Simulation summary

Ti2Ta2NbC5 (space group R3m), (10-110) surface / PET-MAD, on structures that it relaxed and DFT didn't (remark: on the second side of (1 0 −1 10), next to C and Ti) / activation energy for dissociative chemisorption of H2(g) (ML potential energies and geometries) 0.59 eV / activation energy for H2* dissociation (ML potential energies and geometries) 0.66 eV / MLIP transition-state energy for H2 dissociation on MLIP-relaxed structures 0.59 eV / machine-learned force field (MLFF) energy of side-by-side H2 dissociation products at MLFF-optimized geometries 0.39 eV